Calculated properties

1. ZnS$_{0.509}$Se$_{0.491}$ (space group F$\bar{4}$3m, no. 216), random solid solution: HSE06 hybrid DFT calculated electronic band gap E$_g$ with SOC included 2.73 eV, calculated band-gap bowing 0.38 eV
2. Cl$_8$Fr$_3$Mn$_2$ (space group C2/m, no. 12): r2SCAN+U+rVV10 calculated electronic band gap E$_g$ with SOC included 0.00 eV
3. Cu$_2$CdSiSe$_{1.5}$S$_{2.5}$ (space group Pmn2$_1$, no. 31), random solid solution: HSE06 hybrid DFT calculated electronic band gap E$_g$ with SOC included 2.02 eV, calculated band-gap bowing 0.07 eV
4. As10Te3 (space group R-3m): HSE06 hybrid DFT calculated electronic band gap E$_g$ with SOC included 0.00 eV
5. AlAs$_8$In$_9$Sb$_2$ (space group P$\bar{4}$, no. 81): HSE06 hybrid DFT calculated electronic band gap E$_g$ with SOC included 0.44 eV
6. Ba$_2$Bi$_3$Sr$_3$ (space group P6$_3$/mcm, no. 193): r2SCAN+rVV10 calculated electronic band gap E$_g$ with SOC included 0.00 eV
7. CoHf$_2$LaN$_4$ (space group Cmcm, no. 63): r2SCAN meta-GGA calculated electronic band gap E$_g$ with SOC included 0.00 eV
8. Mg$_{0.364}$Pb$_{0.636}$S (space group Fm$\bar{3}$m, no. 225), random solid solution: HSE06 hybrid DFT calculated electronic band gap E$_g$ with SOC included 1.43 eV
9. La3GaSb (space group P21/m): r2SCAN+rVV10 calculated electronic band gap E$_g$ with SOC included 0.00 eV
10. La6BiSb5 (space group C2/m): HSE06 hybrid DFT calculated electronic band gap E$_g$ with SOC included 0.00 eV
11. Ag$_5$AlAu$_2$ (space group Pbam, no. 55): r2SCAN meta-GGA calculated electronic band gap E$_g$ with SOC included 0.00 eV
12. InGa7Al24N32 (space group Cm): r2SCANh calculated electronic band gap E$_g$ with SOC included 4.71 eV, volumetric mass density 4.12 g/cm^3, energy above the convex hull of competing phases 14 meV per atom
13. BaScOsO6 (space group P312): r2SCAN meta-GGA calculated electronic band gap E$_g$ with SOC included 0.00 eV
14. Ag$_8$Au$_2$Zn (space group C2/m, no. 12): r2SCAN meta-GGA calculated electronic band gap E$_g$ with SOC included 0.00 eV
15. In₂BiAs (space group I4̄2d): HSE06 hybrid DFT calculated electronic band gap E$_g$ with SOC included 0.00 eV
16. AuCoGe$_2$ (space group R$\bar{3}$m, no. 166): r2SCAN meta-GGA calculated electronic band gap E$_g$ with SOC included 0.00 eV